Task: estimate the PBEsol+DMFT result for Ti2HfZn3 (space group P4/mmm, tetragonal).
Answer: electronic heat capacity coefficient γ 3.726 mJ/(mol K²)

Task: estimate the PBEsol+DMFT result for ZrNi2Sb2 (space group I4/mmm, tetragonal).
Answer: electronic heat capacity coefficient γ 6.745 mJ/(mol K²)

Task: estimate the PBEsol+DMFT result for Co2Pt2Ni3 (space group R-3m, rhombohedral).
Answer: electronic heat capacity coefficient γ 139.30 mJ/(mol K²)

Q: What does PBEsol+DMFT give for the (001) surface of LaFeAl4 (space group Pmma) (6.9 Å film)?
A: The electronic heat capacity coefficient γ is 22.470 mJ/(mol K²).

Task: estimate the PBEsol+DMFT result for HfRhP (space group Pnma, orthorhombic) (under biaxial strain of -1.5% in the (001) plane).
Answer: electronic heat capacity coefficient γ 0.498 mJ/(mol K²)

Q: What does PBEsol+DMFT give for Sr2RuGa (space group R3m, rhombohedral) (under biaxial strain of +0.75% in the (0001) plane)?
A: The electronic heat capacity coefficient γ is 10.768 mJ/(mol K²).

Q: What does PBEsol+DMFT give for Co2N (space group Pnnm, orthorhombic) (under biaxial strain of +0.8% in the (001) plane)?
A: The electronic heat capacity coefficient γ is 14.850 mJ/(mol K²).

Q: What does PBEsol+DMFT give for Mg2Co2Sn (space group P4/mbm, tetragonal)?
A: The electronic heat capacity coefficient γ is 21.845 mJ/(mol K²).

Task: estimate the PBEsol+DMFT result for CaCdTi4O8 (space group Amm2).
Answer: electronic heat capacity coefficient γ 23.45 mJ/(mol K²)

Task: estimate the PBEsol+DMFT result for a NdNiSb2(100) slab (space group P4/nmm, tetragonal) (4.3 Å thick).
Answer: electronic heat capacity coefficient γ 7.456 mJ/(mol K²)

Q: What does PBEsol+DMFT give for VS2 (space group R3m, rhombohedral)?
A: The electronic heat capacity coefficient γ is 8.619 mJ/(mol K²).

Q: What does PBEsol+DMFT give for V2Mo2S4TeSe3 (space group Pm, monoclinic)?
A: The electronic heat capacity coefficient γ is 33.19 mJ/(mol K²).

Q: What does PBEsol+DMFT give for V2SSe3 (space group Pmm2, orthorhombic) (in the unit cell of Mo2SSe3)?
A: The electronic heat capacity coefficient γ is 29.844 mJ/(mol K²).

Q: What does PBEsol+DMFT give for CrCo3 (space group Pm-3m, cubic)?
A: The electronic heat capacity coefficient γ is 19.912 mJ/(mol K²).

Task: estimate the PBEsol+DMFT result for Nb2Co (space group P-3m1, trigonal) (under biaxial strain of -3% in the (0001) plane).
Answer: electronic heat capacity coefficient γ 17.955 mJ/(mol K²)

Task: estimate the PBEsol+DMFT result for Ti2GaC MAX phase (space group P63/mmc).
Answer: electronic heat capacity coefficient γ 3.636 mJ/(mol K²)

Task: estimate the PBEsol+DMFT result for Ni7Mg (space group Fm-3m) (-0.5% biaxial strain in the (001) plane).
Answer: electronic heat capacity coefficient γ 104.64 mJ/(mol K²)

Task: estimate the PBEsol+DMFT result for the (10-10) surface of MoPt5 (space group P-62m) (4.1 Å film).
Answer: electronic heat capacity coefficient γ 25.686 mJ/(mol K²)

Task: estimate the PBEsol+DMFT result for Heusler TaCo2Al (under biaxial strain of -1.5% in the (001) plane).
Answer: electronic heat capacity coefficient γ 21.448 mJ/(mol K²)

Q: What does PBEsol+DMFT give for Cs2MoBr5I (space group I4mm, tetragonal) (in the unit cell of Rb2MoBr5I)?
A: The electronic heat capacity coefficient γ is 124.02 mJ/(mol K²).

Q: What does PBEsol+DMFT give for BaCo2Si (space group P6_3/mmc, hexagonal) (under biaxial strain of -3.6% in the (0001) plane)?
A: The electronic heat capacity coefficient γ is 16.056 mJ/(mol K²).

Task: estimate the PBEsol+DMFT result for PtPdTl (space group C2/m, monoclinic).
Answer: electronic heat capacity coefficient γ 2.325 mJ/(mol K²)

Q: What does PBEsol+DMFT give for BaCoPtP2 (space group I-4m2) (on the lattice of BaCoNiP2)?
A: The electronic heat capacity coefficient γ is 16.835 mJ/(mol K²).

Q: What does PBEsol+DMFT give for Ti4ZnInO2 (space group P-6m2, hexagonal) (+2.4% (10-10) biaxial strain, out-of-plane dimension fixed)?
A: The electronic heat capacity coefficient γ is 21.936 mJ/(mol K²).

Q: What does PBEsol+DMFT give for RuAl2 (space group Fm-3m, cubic)?
A: The electronic heat capacity coefficient γ is 3.285 mJ/(mol K²).

Q: What does PBEsol+DMFT give for Ni3Te2 (space group Cmcm, orthorhombic)?
A: The electronic heat capacity coefficient γ is 11.010 mJ/(mol K²).

Q: What does PBEsol+DMFT give for TaPdGe (space group P6_3mc, hexagonal)?
A: The electronic heat capacity coefficient γ is 4.041 mJ/(mol K²).

Q: What does PBEsol+DMFT give for SrMnAl3 (space group Pm-3m, cubic)?
A: The electronic heat capacity coefficient γ is 3.080 mJ/(mol K²).

Task: estimate the PBEsol+DMFT result for MoGe2 (space group P6222).
Answer: electronic heat capacity coefficient γ 1.014 mJ/(mol K²)

Q: What does PBEsol+DMFT give for PtCo3Pd (space group Imm2, orthorhombic) (in the unit cell of FeCo3Pd)?
A: The electronic heat capacity coefficient γ is 72.55 mJ/(mol K²).

Task: estimate the PBEsol+DMFT result for ErNi2Ge2 (space group I4/mmm, tetragonal).
Answer: electronic heat capacity coefficient γ 8.640 mJ/(mol K²)

Task: estimate the PBEsol+DMFT result for BaRu2P2 (space group Fmmm).
Answer: electronic heat capacity coefficient γ 4.305 mJ/(mol K²)